DFT results

## W7V (P4/mmm)
DFT (PBEsol) results
bulk modulus: 310 GPa